Computed values

Compound; Symmetry; Functional; Result
NiZn4; I4/m; r2SCAN; "Ni 3d PDOS at E_F (states/eV/Ni atom) 0.32; Zn 3d PDOS at E_F (states/eV/Zn atom) 0.005"
GaGeHf4; I422, no. 97; r2SCAN; "Hf 5d PDOS at E_F (states/eV/Hf atom) 0.68; Ga 4s PDOS at E_F (states/eV/Ga atom) 0.018; Ga 4p PDOS at E_F (states/eV/Ga atom) 0.23; Ge 4s PDOS at E_F (states/eV/Ge atom) 0.007; Ge 4p PDOS at E_F (states/eV/Ge atom) 0.13"
Hf3Rh2Ta; P4/mmm, no. 123; r2SCAN; "Hf 5d PDOS at E_F (states/eV/Hf atom) 0.46; Ta 5d PDOS at E_F (states/eV/Ta atom) 0.75; Rh 4d PDOS at E_F (states/eV/Rh atom) 0.36"
InN2Zr4; Cmcm, no. 63; r2SCAN; "Zr 4d PDOS at E_F (states/eV/Zr atom) 0.54; In 5s PDOS at E_F (states/eV/In atom) 0.008; In 5p PDOS at E_F (states/eV/In atom) 0.14; N 2p PDOS at E_F (states/eV/N atom) 0.052"
TiVCu; P4/nmm; r2SCAN; "Ti 3d PDOS at E_F (states/eV/Ti atom) 0.92; V 3d PDOS at E_F (states/eV/V atom) 0.95; Cu 3d PDOS at E_F (states/eV/Cu atom) 0.076"
MnPt2; I41/amd, no. 141; r2SCAN; "Mn 3d PDOS at E_F (states/eV/Mn atom) 0.13; Pt 5d PDOS at E_F (states/eV/Pt atom) 0.37"
Nb2Se3S; P-6m2; r2SCAN+rVV10; "Nb 4d PDOS at E_F (states/eV/Nb atom) 0.74; Se 4p PDOS at E_F (states/eV/Se atom) 0.079; S 3p PDOS at E_F (states/eV/S atom) 0.17"
Al4Ca5GaSi5; P-6m2, no. 187; r2SCAN; "Ca 3d PDOS at E_F (states/eV/Ca atom) 0.54; Ga 4s PDOS at E_F (states/eV/Ga atom) 0.036; Ga 4p PDOS at E_F (states/eV/Ga atom) 0.27; Al 3p PDOS at E_F (states/eV/Al atom) 0.29; Si 3p PDOS at E_F (states/eV/Si atom) 0.17"
Ag2MgSr2Zn; Ibam, no. 72; r2SCAN; "Sr 4d PDOS at E_F (states/eV/Sr atom) 0.85; Ag 4d PDOS at E_F (states/eV/Ag atom) 0.032; Zn 3d PDOS at E_F (states/eV/Zn atom) 0.004"
Ni17S18; R-3m; r2SCAN; "Ni 3d PDOS at E_F (states/eV/Ni atom) 0.24; S 3p PDOS at E_F (states/eV/S atom) 0.42"
S5TiU2; Pnma, no. 62; r2SCAN; "U 6d PDOS at E_F (states/eV/U atom) 0.067; U 5f PDOS at E_F (states/eV/U atom) 0.52; Ti 3d PDOS at E_F (states/eV/Ti atom) 0.47; S 3p PDOS at E_F (states/eV/S atom) 0.028"
TiCuGe; P-62m; r2SCAN; "Ti 3d PDOS at E_F (states/eV/Ti atom) 0.14; Cu 3d PDOS at E_F (states/eV/Cu atom) 0.010; Ge 4s PDOS at E_F (states/eV/Ge atom) 0.001; Ge 4p PDOS at E_F (states/eV/Ge atom) 0.009"
TmPt2; Fd-3m; r2SCAN; "Tm 5d PDOS at E_F (states/eV/Tm atom) 0.57; Pt 5d PDOS at E_F (states/eV/Pt atom) 0.29"
AuFe3Pd6; P21/m, no. 11; r2SCAN; "Fe 3d PDOS at E_F (states/eV/Fe atom) 0.78; Pd 4d PDOS at E_F (states/eV/Pd atom) 0.23; Au 5d PDOS at E_F (states/eV/Au atom) 0.099"
Cu5Zn5Zr2; Pmmm, no. 47; r2SCAN; "Zr 4d PDOS at E_F (states/eV/Zr atom) 0.91; Cu 3d PDOS at E_F (states/eV/Cu atom) 0.080; Zn 3d PDOS at E_F (states/eV/Zn atom) 0.008"
GePt5Sn; P4/mmm, no. 123; r2SCAN; "Pt 5d PDOS at E_F (states/eV/Pt atom) 0.12; Sn 5s PDOS at E_F (states/eV/Sn atom) 0.036; Sn 5p PDOS at E_F (states/eV/Sn atom) 0.12; Ge 4s PDOS at E_F (states/eV/Ge atom) 0.007; Ge 4p PDOS at E_F (states/eV/Ge atom) 0.038"
AtEuF5Pb2; P4/nmm, no. 129; r2SCAN; "Pb 6s PDOS at E_F (states/eV/Pb atom) 0.00; Pb 6p PDOS at E_F (states/eV/Pb atom) 0.006; Eu 5d PDOS at E_F (states/eV/Eu atom) 0.001; Eu 4f PDOS at E_F (states/eV/Eu atom) 1.34; At 6p PDOS at E_F (states/eV/At atom) 0.001; F 2p PDOS at E_F (states/eV/F atom) 0.001"
CsO6PtU; Imma, no. 74; r2SCAN; "Pt 5d PDOS at E_F (states/eV/Pt atom) 0.91; U 6d PDOS at E_F (states/eV/U atom) 0.022; U 5f PDOS at E_F (states/eV/U atom) 0.14; O 2p PDOS at E_F (states/eV/O atom) 0.35"
B6Co12Sc; R-3m, no. 166; r2SCAN; "Sc 3d PDOS at E_F (states/eV/Sc atom) 0.36; Co 3d PDOS at E_F (states/eV/Co atom) 0.89; B 2p PDOS at E_F (states/eV/B atom) 0.17"
B2Nb2Ta; P4/mbm, no. 127; r2SCAN; "Ta 5d PDOS at E_F (states/eV/Ta atom) 0.39; Nb 4d PDOS at E_F (states/eV/Nb atom) 0.31; B 2p PDOS at E_F (states/eV/B atom) 0.083"
InMg3Ni4; P4/mmm, no. 123; r2SCAN; "Ni 3d PDOS at E_F (states/eV/Ni atom) 0.61; In 5s PDOS at E_F (states/eV/In atom) 0.054; In 5p PDOS at E_F (states/eV/In atom) 0.45"
Co4Y; I4/mmm, no. 139; r2SCAN; "Y 4d PDOS at E_F (states/eV/Y atom) 0.37; Co 3d PDOS at E_F (states/eV/Co atom) 0.60"
GaLa2Zn2; C2/m, no. 12; r2SCAN; "La 5d PDOS at E_F (states/eV/La atom) 0.85; La 4f PDOS at E_F (states/eV/La atom) 0.091; Zn 3d PDOS at E_F (states/eV/Zn atom) 0.010; Ga 4s PDOS at E_F (states/eV/Ga atom) 0.018; Ga 4p PDOS at E_F (states/eV/Ga atom) 0.31"
Mg6Pt5Ga; Immm; r2SCAN; "Pt 5d PDOS at E_F (states/eV/Pt atom) 0.21; Ga 4s PDOS at E_F (states/eV/Ga atom) 0.063; Ga 4p PDOS at E_F (states/eV/Ga atom) 0.35"
As3La6Sb2Se; C2/m, no. 12; r2SCAN+rVV10; "La 5d PDOS at E_F (states/eV/La atom) 0.33; La 4f PDOS at E_F (states/eV/La atom) 0.042; Sb 5s PDOS at E_F (states/eV/Sb atom) 0.001; Sb 5p PDOS at E_F (states/eV/Sb atom) 0.073; As 4s PDOS at E_F (states/eV/As atom) 0.001; As 4p PDOS at E_F (states/eV/As atom) 0.050"
As2LaNi2Zr; P-3m1, no. 164; r2SCAN; "La 5d PDOS at E_F (states/eV/La atom) 1.20; La 4f PDOS at E_F (states/eV/La atom) 0.079; Zr 4d PDOS at E_F (states/eV/Zr atom) 1.19; Ni 3d PDOS at E_F (states/eV/Ni atom) 0.40; As 4s PDOS at E_F (states/eV/As atom) 0.006; As 4p PDOS at E_F (states/eV/As atom) 0.13"
FeZr3; Pnma, no. 62; r2SCAN; "Zr 4d PDOS at E_F (states/eV/Zr atom) 0.83; Fe 3d PDOS at E_F (states/eV/Fe atom) 0.64"
Ba4SbBr3; P2/c; r2SCAN+rVV10; "Ba 5d PDOS at E_F (states/eV/Ba atom) 0.77; Sb 5s PDOS at E_F (states/eV/Sb atom) 0.014; Sb 5p PDOS at E_F (states/eV/Sb atom) 0.081; Br 4p PDOS at E_F (states/eV/Br atom) 0.036"
NbW4Mo5; P4/mmm; r2SCAN; "Nb 4d PDOS at E_F (states/eV/Nb atom) 0.36; W 5d PDOS at E_F (states/eV/W atom) 0.29; Mo 4d PDOS at E_F (states/eV/Mo atom) 0.58"
YPd2Ga; P63/mmc; r2SCAN; "Y 4d PDOS at E_F (states/eV/Y atom) 0.64; Pd 4d PDOS at E_F (states/eV/Pd atom) 0.17; Ga 4s PDOS at E_F (states/eV/Ga atom) 0.044; Ga 4p PDOS at E_F (states/eV/Ga atom) 0.76"
Ba3Pt2Zn9; Immm, no. 71; r2SCAN; "Ba 5d PDOS at E_F (states/eV/Ba atom) 0.82; Pt 5d PDOS at E_F (states/eV/Pt atom) 0.21; Zn 3d PDOS at E_F (states/eV/Zn atom) 0.008"
Ag3AuBa2Zn4; P-4m2, no. 115; r2SCAN; "Ba 5d PDOS at E_F (states/eV/Ba atom) 0.67; Ag 4d PDOS at E_F (states/eV/Ag atom) 0.029; Au 5d PDOS at E_F (states/eV/Au atom) 0.054; Zn 3d PDOS at E_F (states/eV/Zn atom) 0.004"